Calculated properties

Within r²SCAN, Pb1 Sr1 in Cmcm is found to have a states at the Fermi level per eV per atom of its element (Sr 4d) of 0.32, a states at the Fermi level per eV per atom of its element (Pb 6s) of 0.030 and a states at the Fermi level per eV per atom of its element (Pb 6p) of 0.27. Pt2SSe in P-4m2 (-1% uniaxial strain along [110]) was studied in r²SCAN, where its lowest optical phonon at the zone centre (negative if imaginary) equals 98.56 cm⁻¹. Within PET-OMat-S (machine-learned potential), Cd2HgMnS4 in R3m (remark: not the ground state) is found to have a volume of 25.3 Å³/atom. Within HSE, a (001)-oriented surface of Ba1 Ge2 P2 in P4₂mc (Ba-terminated, with 2 Ge beneath, from the bulk band edges) is found to have a surface electron affinity of 1.83 eV. Ag1 La1 O3 in Pbcm was studied in r²SCAN, where its bulk modulus equals 113 GPa. ruthenium(0001) deposited on tin dioxide (110) was studied in r2SCAN+rVV10, where its spacing equals 1.72 Å. Within r2SCAN+SOC, Al1 Te2 Tl1 in C2/m is found to have a valence spin splitting of 0.00 meV, a valence spin splitting coefficient α of 0.00 eV Å, a conduction spin splitting of 0.00 meV and a conduction spin splitting coefficient α of 0.00 eV Å. Within r²SCAN, O5 Sr2 W1 in Pnma is found to have a bulk over shear modulus of 1.78, a longitudinal sound speed of 5.20 km/s, a transverse sound speed of 2.95 km/s, a mean sound speed of 3.28 km/s, a Debye temperature of 408 K and a minimum lattice thermal conductivity of 1.1 W/(m K).